Q: What does HSE06 give for monoclinic MgHgZn₂Te₄ (magnesium mercury zinc telluride) in Cm, #8?
A: The average distance d_avg from Zn to the 4 nearest atoms is 2.685 Å.